Simulation summary

r2SCAN with HSE06 band edges run on ordered PbZr0.5Ti0.5O3 in No. 99, Co-for-Zr substitution (remark: further charges may be stable) finished: trap level E_t − E_v (+/−) = 0.49 eV, trap depth E_c − E_t (+/−) = 2.98 eV, trap level E_t − E_v (−/2−) = 1.72 eV, trap depth E_c − E_t (−/2−) = 1.76 eV, trap level E_t − E_v (2−/3−) = 3.17 eV, trap depth E_c − E_t (2−/3−) = 0.30 eV
PBE0 run on cubic Sc2O3, Sc monovacancy paired with H at an interstitial site finished: trap level E_t − E_v (0/2−) = 1.88 eV, trap level E_t − E_v (2−/4−) = 5.55 eV
DD-RSH-CAM run on MoLa6O12 in No. 148, La on the Mo site (remark: further charges may be stable) finished: trap level E_t − E_v (−/3−) = 1.61 eV, trap depth E_c − E_t (−/3−) = 3.10 eV
HSE06 run on ordered PbZr0.2Ti0.8O3 in No. 35, Nb-for-Zr substitution (remark: further charges may be stable) finished: trap level E_t − E_v (+/0) = 2.99 eV, trap depth E_c − E_t (+/0) = 0.22 eV
DD-RSH-CAM run on AgSnO5P in No. 15, Ag self-interstitial (remark: further charges may be stable) finished: trap level E_t − E_v (+/0) = 4.92 eV, trap depth E_c − E_t (+/0) = 0.18 eV
r2SCAN with HSE06 band edges run on CoSbS in No. 61, H at an interstitial site finished: trap level E_t − E_v (+/0) = 0.99 eV, trap depth E_c − E_t (+/0) = 0.01 eV
r2SCAN run on zinc-blende Si0.5Ge0.5 in No. 216, P-for-Ge substitution paired with a Ge monovacancy, ordered alloy (remark: P_Ge–v_Ge(+1) can rearrange into a lower defect; P_Ge–v_Ge(0) can rearrange into a lower defect; P_Ge–v_Ge can rearrange into a lower defect) finished: trap level E_t − E_v (+/0) = 0.00 eV
r2SCAN run on a-ZrSiO (atomic ratio Zr:Si:O = 16.7:16.7:66.7), Y-for-Zr substitution, averaged over sites (remark: the same calculation in HSE06 failed its lab check; a learned potential made the glass) finished: trap level E_t − E_v (0/−) = 0.40 eV